Simulation summary

Calculations on a (2 1 0) slab of NiTa₄B (P4/mcc) (ISPIN = 1) with r2SCAN yield a surface energy of 3.05 J/m².
With r2SCAN+rVV10 shifted to the HSE06 gap, we obtain for LaMnInSe3 (Cmcm) a refractive index at long wavelengths of 2.73, an electronic permittivity of 7.46, a refractive index at 589 nm of 3.14, a birefringence at long wavelengths of 0.146, a birefringence at 589 nm of 0.150 and an onset of direct absorption at 1 per μm of 2.25 eV.
Calculations on AuLaCaSSe₂ (Cmcm) with PET-MAD-S 1.6 (machine-learned potential) yield a lowest optical phonon at the zone centre (negative if imaginary) of -43.80 cm⁻¹.
Calculations on Ag₂LiPS₄ (I4̄2m) with r2SCAN + SOC yield a valence spin splitting of 7 meV, a valence spin splitting coefficient α of 0.22 eV Å and a conduction spin splitting of 0.00 meV.
With r2SCAN, we obtain for La₂NTeF (I4̄m2) (T = 300 K) a lattice thermal conductivity (a) of 5.0 W/(m K), a lattice thermal conductivity (b) of 5.0 W/(m K) and a lattice thermal conductivity (c) of 2.0 W/(m K).
Calculations on Cd2Si2P3Sb (C2) with PET-OMat-S (machine-learned potential) yield a bulk modulus of 63 GPa.
With rVV10, we obtain for C₆H₁₄P₄O₄Te₂ (P1̄) (+2.4% biaxial strain parallel to (001), zero out-of-plane strain) an energy relative to the unstrained cell of 1.229 meV/atom and a mean in-plane stress, positive in tension of 0.489 GPa.
With r2SCAN+rVV10, we obtain for RhSeF (C2/m) a mean electron effective mass of 0.60 electron masses.
Calculations on MgCa₂Se₃ (Immm) with PBEsol yield a density of 3.997 g/cm³, a mean distance to the nearest neighbour of 2.818 Å, a lattice constant a of 4.043 Å, a lattice constant b of 5.782 Å, a lattice constant c of 12.13 Å and a mean distance from the Se site to its 6 nearest neighbours of 2.871 Å.
With r2SCAN+rVV10, we obtain for P4/mmm FePd(100) on R-3m Th3N4(0001) (remark: this method failed a lab check: work of separation) a work of separation of 1.55 J/m².
With r2SCAN, we obtain for TiZnF₆ (R3̄) a mean phonon frequency (Zn) of 185 cm-1, a mean phonon frequency (Ti) of 367 cm-1 and a mean phonon frequency (F) of 297 cm-1.
Calculations on Zn₂Au₇Ag₃ (P2/m) with r2SCAN yield a mean Bader basin volume (Ag) of 16.4 Å³, a mean Bader basin volume (Au) of 19.7 Å³ and a mean Bader basin volume (Zn) of 12.3 Å³.
With r2SCAN, we obtain for Ag₅LaS₄ (C2/m) a distance to the next valence band of 0.08 eV.
Calculations on TiHf₄N₅ (I4/m) with r2SCAN yield a net magnetic moment of 0.04 μB per atom.
Calculations on Bi(0001)/PtTe₂ monolayer with r2SCAN+rVV10 with HSE06 band edges (remark: this method failed a lab check: a barrier's change between two contacts, against spectra) yield an electron barrier of 0.445 eV and a hole barrier of 0.206 eV.
With r2SCAN, we obtain for OsK₂Rb₃O₆ (C2/m) a net magnetic moment of 0.08 μB per atom.